Calculations on FeLiPO4 (space group I-4) with DFT (r2SCAN) (remark: another spin order may be lower) yield a net magnetic moment of 4.00 μB per formula unit. With DFT (r2SCAN), we obtain for YScTiO5 (space group Pbam) a net magnetic moment of 0.00 μB per formula unit. With DFT (r2SCAN), we obtain for hexagonal V5Si3 a net magnetic moment of 1.93 μB per formula unit. With PBE+U, we obtain for the silver nickel hafnium oxide AgNiHfO4 (space group Imma) (remark: another spin order may be lower) a net magnetic moment of 1.00 μB per formula unit. Calculations on CsPtOsO6 (space group Imma) with DFT (r2SCAN) yield a net magnetic moment of 0.52 μB per formula unit. Calculations on the lithium strontium aluminum fluoride LiSrAlF6 (space group P-31c) with DFT (r2SCAN) yield a net magnetic moment of 0.00 μB per formula unit. With DFT (r2SCAN), we obtain for ZrNbRu2 (space group P4/mmm) a net magnetic moment of 0.35 μB per formula unit. With DFT (r2SCAN), we obtain for Gd4As3Te (space group Pm-3m) a net magnetic moment of 0.00 μB per formula unit. Calculations on MnAlPb intermetallic (space group I4mm) with DFT (PBEsol) (remark: another spin order may be lower) yield a net magnetic moment of 3.07 μB per formula unit. With DFT (r2SCAN), we obtain for YV6W intermetallic (space group P-1) a net magnetic moment of 0.00 μB per formula unit. Calculations on Ni3TeO6 (space group R3) with HSEsol (remark: in its own antiferromagnetic order) yield a net magnetic moment of 0.00 μB per formula unit. Calculations on the lithium copper fluoride Li6CuF8 (space group I4/mmm) with DFT (r2SCAN) yield a net magnetic moment of 1.00 μB per formula unit.